Simulation summary

r2SCAN meta-GGA predicts that Mg15Be3Al2 (P-6m2) has a volume of the unit cell (Z = 1) of 396.8 Å³.
r2SCAN+rVV10 gives AcZnNS (P63mc) a cell volume of 165.9 Å³ and a number of atoms in the cell of 8.
r2SCAN meta-GGA predicts that EuScAl2O6 (Pmc21) has a volume of the unit cell of 198.0 Å³, a number of formula units Z of 2 and a volume per atom of 9.900 Å³.
DFT (PBEsol) predicts that Re3MoO12 (Im-3m) has a unit cell volume (32 atoms) of 426.6 Å³.
DFT (PBEsol) gives InGa2N3 (P3m1) a conventional cell volume of 76.22 Å³, a number of atoms in the cell of 6 and a volume per atom of 12.70 Å³.
r2SCAN meta-GGA predicts that Cr3MnAl2 (P4mm) has a cell volume V of 72.41 Å³ and a number of formula units Z of 1.
r2SCAN meta-GGA predicts that Zr3FeAl3Si2 (P-62m) has a unit-cell volume of 148.1 Å³ and a number of formula units Z of 1.
DFT (PBEsol) gives Tl2Cu2SnSe4 (C2/m) a cell volume V of 416.8 Å³ and a number of formula units Z of 2.